* CsIF4 (space group I4/mcm): r2SCAN enthalpy of formation -2.05 eV per atom
* YSc4Se6 (space group Cmcm): r2SCAN enthalpy of formation -1.95 eV per atom
* Co2Rh9Pt (space group P4/mmm): r2SCAN enthalpy of formation 0.01 eV per atom
* LiIn5Se4S4 (space group P-42m): r2SCAN+rVV10 enthalpy of formation -0.80 eV per atom
* Nb12RhPt3 (space group Pmmm): r2SCAN enthalpy of formation -0.42 eV per atom
* Cs2POF5 (space group I4mm): LDA enthalpy of formation -2.87 eV per atom
* Ba3In2O4S2 (space group I4/mmm): r2SCAN enthalpy of formation -2.18 eV per atom
* Ti2PtN (space group R-3m): BEEF-vdW enthalpy of formation -1.22 eV per atom
* YCu4Al8 (space group I4/mmm): r2SCAN enthalpy of formation -0.34 eV per atom
* VAsSiO (space group Pmma): MS-B86bl (remark: doubtful: it includes the strain energy of another functional's geometry) enthalpy of formation -0.66 eV per atom
* MgZnMn4S8 (space group I-4m2): r2SCAN enthalpy of formation -0.98 eV per atom
* GdBrCl (space group P63mc): r2SCAN+rVV10 enthalpy of formation -2.19 eV per atom